First-principles data

| Formula | Space group | Case | Method | Remark | Result | experiment |
|---|---|---|---|---|---|---|
| Mg6CuGa | Amm2 | Li substituting for Mg (site 2 of 4), 1 in 24 | DFT (r2SCAN) | doubtful: the cells may differ in a second way, such as a distortion that only some of them made, so their differences needn't come from the stated change | lattice constant b 6.461 Å; lattice constant c 10.07 Å; mean distance from the doped site to its 12 nearest neighbours 3.037 Å | - |
| triclinic C42H24N16Te2 | P-1 | - | r²SCAN+D3(BJ) | doubtful: two programs disagree under rVV10 | lattice constant b 11.43 Å; lattice constant c 12.79 Å | - |
| triclinic PtTeSe4 | P-1 | - | rVV10 | doubtful | lattice constant b 6.536 Å | - |
| triclinic V2O5 | P-1 | - | rVV10 | - | lattice constant b 6.621 Å; density 3.274 g/cm³; mean distance to the nearest neighbour 1.686 Å | V2O5 (α, Pmmn): density = 3.4 g/cm³ |
| monoclinic CuFe4NiO8 | C2/m | Mn_Fe defect (4-fold site), doped with 25% manganese | DFT (r2SCAN) | doubtful | lattice constant b 5.960 Å; mean distance from the doped site to its 4 nearest neighbours 1.946 Å; change in volume per atom 0.018 % | - |